{"compound": "Ba6 Bi2 P1 S1", "space_group": "P2_1/c", "method": "r2SCAN+rVV10", "energy above hull [meV/atom]": 61, "cohesive energy [eV/atom]": 3.88, "states at Fermi level [per eV per atom]": 0.39, "unenhanced Sommerfeld coefficient [mJ/(mol K²)]": 9.3, "density [g/cm³]": 5.16, "formation energy with spin-orbit coupling [eV/atom]": -1.370}
{"compound": "Ag1 Sn2 Te3", "space_group": "Immm", "method": "r2SCAN+rVV10", "energy above hull [meV/atom]": 14, "cohesive energy [eV/atom]": 3.16, "states at Fermi level [per eV per atom]": 0.34, "unenhanced Sommerfeld coefficient [mJ/(mol K²)]": 4.80, "density [g/cm³]": 7.04, "formation energy with spin-orbit coupling [eV/atom]": -0.210}
{"compound": "Ga1 O1 Y3", "space_group": "Cmcm", "method": "r²SCAN", "energy above hull [meV/atom]": 36, "cohesive energy [eV/atom]": 5.19, "states at Fermi level [per eV per atom]": 0.50, "unenhanced Sommerfeld coefficient [mJ/(mol K²)]": 5.90, "density [g/cm³]": 5.55}
{"compound": "In3 Pt1 Sc4", "space_group": "P4/mmm", "method": "r²SCAN", "energy above hull [meV/atom]": 42, "cohesive energy [eV/atom]": 4.36, "states at Fermi level [per eV per atom]": 0.65, "unenhanced Sommerfeld coefficient [mJ/(mol K²)]": 12.24, "density [g/cm³]": 7.00, "formation energy with spin-orbit coupling [eV/atom]": -0.730}